Calculated properties

When Al5Ag12Ba2 (R-3m) is calculated with DFT (r2SCAN), the ΔE_hull is 40 meV/atom, the cohesive energy per atom is 3.13 eV per atom, the DOS(EF) is 0.36 per eV per atom, the Sommerfeld parameter γ from the bare DOS at EF is 16.3 mJ/(mol K²) and the mass density is 7.48 g cm⁻³.

When NiCuS2 (Pmn21) is calculated with DFT (r2SCAN), the ΔE_hull is 15 meV/atom, the cohesive energy per atom is 3.99 eV per atom, the DOS(EF) is 0.37 per eV per atom, the Sommerfeld parameter γ from the bare DOS at EF is 3.44 mJ/(mol K²) and the mass density is 5.10 g cm⁻³.

We ran DFT (r2SCAN) on Sc2Mn3Al (C2) and found that its ΔE_hull is 11 meV/atom, its cohesive energy per atom is 3.82 eV per atom, its DOS(EF) is 0.97 per eV per atom, its Sommerfeld parameter γ from the bare DOS at EF is 13.74 mJ/(mol K²) and its mass density is 4.42 g cm⁻³.

We ran PBEsol+DMFT on diniobium carbide (Nb2C) (P-3m1) (+1% biaxial strain in the (11-20) plane) and found that its γel is 2.763 mJ/(mol K²). In the lab, unstrained NbC0.5 (alloy, orthorhombic) shows a Sommerfeld coefficient of 0.839 mJ/(mol K²).